{"formula": "SrRhIrGe2", "sg": "No. 119", "xc": "DFT (r2SCAN)", "cell volume V (Z = 2) [Å³]": 191.0, "volume per atom [Å³]": 19.10}
{"formula": "aluminum antimonate (AlSbO4)", "sg": "No. 113", "xc": "r2SCANh", "cell volume V [Å³]": 121.4, "number of formula units Z": 2}
{"formula": "NiCo2SnO6", "sg": "Pc", "xc": "r2SCAN+U+rVV10", "cell volume V [Å³]": 195.8, "number of formula units Z": 2}
{"formula": "Cs3Fe3O4(SeO3)2", "sg": "C2", "xc": "DFT (PBE)", "cell volume V (Z = 2) [Å³]": 851.0}
{"formula": "TiRuTeO7", "sg": "C2", "xc": "r2SCAN+rVV10", "cell volume V [Å³]": 431.6, "number of formula units Z": 4}
{"formula": "SnHg2ZnTe4", "sg": "No. 115", "xc": "PET-OMat-S (machine-learned potential)", "cell volume V [Å³]": 297.6, "number of atoms in the cell": 8, "volume per atom [Å³]": 37.20}
{"formula": "Tl7HgRu8O28", "sg": "R-3m", "xc": "DFT (r2SCAN)", "cell volume V (hexagonal axes) [Å³]": 1602, "number of formula units Z": 3}
{"formula": "beta-potassium hexafluoroaluminate", "xc": "PET-OMATPES (a learned potential that was trained on r2SCAN), at its own relaxed structure and not DFT's", "cell volume V [Å³]": 1500, "number of formula units Z": 10, "volume per atom [Å³]": 15.00}